DFT results

When intermetallic TiTaRhAu in P4mm is calculated with r2SCAN meta-GGA, the imaginary dielectric function ε2 (interband only) at 0.5 eV is 63, the imaginary dielectric function ε2 (interband only) at 0.75 eV is 45, the imaginary dielectric function ε2 (interband only) at 1 eV is 41, the imaginary dielectric function ε2 (interband only) at 1.25 eV is 32, the imaginary dielectric function ε2 (interband only) at 1.5 eV is 26 and the imaginary dielectric function ε2 (interband only) at 2 eV is 21.
We ran r2SCAN meta-GGA on Sr2Cu4Ge3Sb in P-4m2 and found that its imaginary dielectric function ε2 (interband only) at 3 eV is 13 and its imaginary dielectric function ε2 (interband only) at 5 eV is 7.3.
We ran r2SCAN meta-GGA on intermetallic Mg6PdPt5 in Cmmm and found that its imaginary dielectric function ε2 (interband only) at 0.5 eV is 20, its imaginary dielectric function ε2 (interband only) at 0.75 eV is 21, its imaginary dielectric function ε2 (interband only) at 1 eV is 24, its imaginary dielectric function ε2 (interband only) at 1.25 eV is 23, its imaginary dielectric function ε2 (interband only) at 1.5 eV is 21 and its imaginary dielectric function ε2 (interband only) at 2 eV is 15.
When the tantalum iron germanide Ta2Fe3Ge in P63/mmc is calculated with r2SCAN meta-GGA, the imaginary dielectric function ε2 (interband only) at 3 eV is 15 and the imaginary dielectric function ε2 (interband only) at 5 eV is 10.
When intermetallic Nb4AuAl in Cmmm is calculated with r2SCAN meta-GGA, the imaginary dielectric function ε2 (interband only) at 0.5 eV is 71, the imaginary dielectric function ε2 (interband only) at 0.75 eV is 56, the imaginary dielectric function ε2 (interband only) at 1 eV is 41, the imaginary dielectric function ε2 (interband only) at 1.25 eV is 32, the imaginary dielectric function ε2 (interband only) at 1.5 eV is 32 and the imaginary dielectric function ε2 (interband only) at 2 eV is 21.
We ran r2SCAN meta-GGA on BaRh2AsP in I4mm and found that its imaginary dielectric function ε2 (interband only) at 0.5 eV is 26, its imaginary dielectric function ε2 (interband only) at 0.75 eV is 15, its imaginary dielectric function ε2 (interband only) at 1 eV is 17, its imaginary dielectric function ε2 (interband only) at 1.25 eV is 17, its imaginary dielectric function ε2 (interband only) at 1.5 eV is 13 and its imaginary dielectric function ε2 (interband only) at 2 eV is 8.7.
We ran r2SCAN meta-GGA on the manganese iron ruthenium silicide MnFeRuSi in F-43m and found that its imaginary dielectric function ε2 (interband only) at 3 eV is 25 and its imaginary dielectric function ε2 (interband only) at 5 eV is 8.8.
We ran r2SCAN meta-GGA on intermetallic Cu2InSn in Amm2 and found that its imaginary dielectric function ε2 (interband only) at 3 eV is 11 and its imaginary dielectric function ε2 (interband only) at 5 eV is 4.9.
When the palladium copper boride Pd3Cu2B in Cmmm is calculated with r2SCAN meta-GGA, the imaginary dielectric function ε2 (interband only) at 0.5 eV is 65, the imaginary dielectric function ε2 (interband only) at 0.75 eV is 37, the imaginary dielectric function ε2 (interband only) at 1 eV is 20, the imaginary dielectric function ε2 (interband only) at 1.25 eV is 19, the imaginary dielectric function ε2 (interband only) at 1.5 eV is 26 and the imaginary dielectric function ε2 (interband only) at 2 eV is 17.
When the tantalum zinc carbide Ta4ZnC3 in P63/mmc is calculated with r2SCAN meta-GGA, the imaginary dielectric function ε2 (interband only) at 3 eV is 15 and the imaginary dielectric function ε2 (interband only) at 5 eV is 9.7.
We ran r2SCAN meta-GGA on L10 TiGa and found that its imaginary dielectric function ε2 (interband only) at 0.5 eV is 21, its imaginary dielectric function ε2 (interband only) at 0.75 eV is 19, its imaginary dielectric function ε2 (interband only) at 1 eV is 16, its imaginary dielectric function ε2 (interband only) at 1.25 eV is 22, its imaginary dielectric function ε2 (interband only) at 1.5 eV is 20 and its imaginary dielectric function ε2 (interband only) at 2 eV is 17.
When intermetallic HfMoAl in Pnma is calculated with r2SCAN meta-GGA, the imaginary dielectric function ε2 (interband only) at 0.5 eV is 54, the imaginary dielectric function ε2 (interband only) at 0.75 eV is 37, the imaginary dielectric function ε2 (interband only) at 1 eV is 31, the imaginary dielectric function ε2 (interband only) at 1.25 eV is 30, the imaginary dielectric function ε2 (interband only) at 1.5 eV is 26 and the imaginary dielectric function ε2 (interband only) at 2 eV is 23.
We ran r2SCAN meta-GGA on intermetallic ZrMoAl in Amm2 and found that its imaginary dielectric function ε2 (interband only) at 0.5 eV is 101, its imaginary dielectric function ε2 (interband only) at 0.75 eV is 60, its imaginary dielectric function ε2 (interband only) at 1 eV is 49, its imaginary dielectric function ε2 (interband only) at 1.25 eV is 38, its imaginary dielectric function ε2 (interband only) at 1.5 eV is 33 and its imaginary dielectric function ε2 (interband only) at 2 eV is 25.
When Zn5In in Cmmm is calculated with r2SCAN meta-GGA, the imaginary dielectric function ε2 (interband only) at 0.5 eV is 49, the imaginary dielectric function ε2 (interband only) at 0.75 eV is 18, the imaginary dielectric function ε2 (interband only) at 1 eV is 6.8, the imaginary dielectric function ε2 (interband only) at 1.25 eV is 3.5, the imaginary dielectric function ε2 (interband only) at 1.5 eV is 2.2 and the imaginary dielectric function ε2 (interband only) at 2 eV is 6.4.
We ran r2SCAN meta-GGA on Ba3Mg3Ag8 in Immm and found that its imaginary dielectric function ε2 (interband only) at 3 eV is 4.3 and its imaginary dielectric function ε2 (interband only) at 5 eV is 3.7.
When Mg6Rh5Pt in Immm is calculated with r2SCAN meta-GGA, the imaginary dielectric function ε2 (interband only) at 3 eV is 8.0 and the imaginary dielectric function ε2 (interband only) at 5 eV is 5.8.
We ran r2SCAN meta-GGA on intermetallic TiW in Pmmn and found that its imaginary dielectric function ε2 (interband only) at 3 eV is 19 and its imaginary dielectric function ε2 (interband only) at 5 eV is 17.
When intermetallic SrAg4In in F-43m is calculated with r2SCAN meta-GGA, the imaginary dielectric function ε2 (interband only) at 3 eV is 5.5 and the imaginary dielectric function ε2 (interband only) at 5 eV is 2.6.
When intermetallic ZrNiAuAl in P63mc is calculated with r2SCAN meta-GGA, the imaginary dielectric function ε2 (interband only) at 0.5 eV is 13, the imaginary dielectric function ε2 (interband only) at 0.75 eV is 27, the imaginary dielectric function ε2 (interband only) at 1 eV is 33, the imaginary dielectric function ε2 (interband only) at 1.25 eV is 21, the imaginary dielectric function ε2 (interband only) at 1.5 eV is 13 and the imaginary dielectric function ε2 (interband only) at 2 eV is 15.
We ran r2SCAN meta-GGA on PrTl3 in Pm-3m and found that its imaginary dielectric function ε2 (interband only) at 0.5 eV is 94, its imaginary dielectric function ε2 (interband only) at 0.75 eV is 58, its imaginary dielectric function ε2 (interband only) at 1 eV is 40, its imaginary dielectric function ε2 (interband only) at 1.25 eV is 33, its imaginary dielectric function ε2 (interband only) at 1.5 eV is 26 and its imaginary dielectric function ε2 (interband only) at 2 eV is 19.
We ran r2SCAN meta-GGA on Cs3RbTl2F9 in P-3m1 and found that its imaginary dielectric function ε2 (interband only) at 3 eV is 0.00 and its imaginary dielectric function ε2 (interband only) at 5 eV is 1.6.
When intermetallic Mg2AgGa2 in C2/m is calculated with r2SCAN meta-GGA, the imaginary dielectric function ε2 (interband only) at 3 eV is 13 and the imaginary dielectric function ε2 (interband only) at 5 eV is 2.8.
When intermetallic Y4Mg3Cu2 in C2/m is calculated with r2SCAN meta-GGA, the imaginary dielectric function ε2 (interband only) at 0.5 eV is 61, the imaginary dielectric function ε2 (interband only) at 0.75 eV is 51, the imaginary dielectric function ε2 (interband only) at 1 eV is 38, the imaginary dielectric function ε2 (interband only) at 1.25 eV is 30, the imaginary dielectric function ε2 (interband only) at 1.5 eV is 23 and the imaginary dielectric function ε2 (interband only) at 2 eV is 16.
When the hafnium titanium gallium antimonide Hf3Ti3GaSb2 in P-62m is calculated with r2SCAN meta-GGA, the imaginary dielectric function ε2 (interband only) at 3 eV is 15 and the imaginary dielectric function ε2 (interband only) at 5 eV is 8.3.